Computed values

compound & symmetry & functional & result \\
\hline
Cs$_{2}$RbCa$_{2}$Cl$_{7}$ & I4/mmm & r²SCAN+rVV10 & unit cell volume 785.5 Å³; number of formula units Z 2 \\
PdNi$_{2}$Sn & Fm$\bar{3}$m & DFT-PBE & unit-cell volume (16 atoms) 227.2 Å³; volume per atom 14.20 Å³ \\
CoTe$_{3}$ & Pnnm & r²SCAN+rVV10 & conventional cell volume (Z = 4) 384.8 Å³; volume per atom 24.05 Å³ \\
SrPbMn$_{2}$Si$_{2}$O$_{9}$ & Pca2$_{1}$ & r²SCAN+U & volume of the unit cell (60 atoms) 768.0 Å³ \\
ordered Ga$_{0.5}$Al$_{0.5}$As & R3m & DFT-PBEsol & volume of the unit cell (hexagonal axes) 547.4 Å³; number of atoms in the cell 24; volume per atom 22.81 Å³ \\
CaMg$_{2}$CdTe$_{2}$Se$_{2}$ & I4/mmm & DFT (LDA) & unit-cell volume 385.8 Å³; number of formula units Z 2 \\
W2Cr3Mo & Amm2 & MS1 & unit cell volume 162.9 Å³; number of atoms in the cell 12; volume per atom 13.58 Å³ \\
TlRuI3 & Pnma & r²SCAN+rVV10 & unit-cell volume (Z = 4) 623.6 Å³; volume per atom 31.18 Å³ \\
NbMoRh$_{6}$ & P$\bar{6}$m2 & DFT-PBEsol & volume of the conventional unit cell (8 atoms) 111.9 Å³ \\
Cs2AgSbF6 & Fm-3m & DFT-HSE06 & cell volume 816.3 Å³; number of formula units Z 4 \\
Ti$_{2}$PdAgGa$_{4}$ & Amm2 & DFT-PBEsol & unit cell volume 253.1 Å³; number of atoms in the cell 16 \\
V$_{2}$CN & R$\bar{3}$m & DFT-PBEsol & conventional cell volume (hexagonal axes, Z = 3) 103.6 Å³ \\
Fe$_{3}$Co & P4/mmm & DFT-PBE & unit cell volume (Z = 1) 46.15 Å³ \\
BaMgZrTiO$_{6}$ & F$\bar{4}$3m & PBE+U & cell volume V 537.8 Å³; number of atoms in the cell 40 \\
Ba$_{2}$Au$_{3}$Ge & Imm2 & DFT-r2SCAN & unit cell volume (12 atoms) 343.9 Å³; volume per atom 28.66 Å³ \\
TiAsO$_{3}$ & P2$_{1}$/c & r²SCAN+U+rVV10 & unit cell volume 254.2 Å³; number of formula units Z 4 \\